Computed values

tetragonal ScPdCu in #107 / r²SCAN / cell volume per atom: 15.8 Å³ per atom